Formula & Space group & Functional & Remark & Result \\
\hline
rhombohedral Pb$_2$ZrGeO$_6$ & #160 & r2SCAN & - & conventional cell volume (hexagonal axes, 30 atoms) 382.8 Å³ \\
LiFe8O12 & P1 & r2SCAN+U & - & unit-cell volume 442.7 Å³; number of atoms in the cell 42 \\
Ta2Zr2GeSi & P4mm & HISS+SOC & - & cell volume 106.3 Å³; number of formula units Z 1 \\
tetragonal Ca$_5$Pd$_2$Ag & #140 & r2SCAN & - & unit cell volume 878.7 Å³; number of atoms in the cell 32 \\
CdPb2Te3 & P-3m1 & r2SCAN & - & volume of the unit cell 195.2 Å³; number of formula units Z 1 \\
triclinic Ag$_{16}$ScAl$_{15}$Se$_8$S$_{24}$ & #1 & r2SCANh & - & conventional cell volume (64 atoms) 1420 Å³ \\
monoclinic C$_8$H$_7$PO$_2$ & #4 & SevenNet-0+D3(BJ) (machine-learned potential) & doubtful: it relaxed to a cell whose proportions differ from the given one's by over 8% & unit cell volume (36 atoms) 372.1 Å³ \\
orthorhombic K$_2$Mo$_3$O$_{10}$ (dipotassium trimolybdate) & #62 & r2SCAN & - & unit-cell volume (60 atoms) 900.0 Å³; volume per atom 15.00 Å³ \\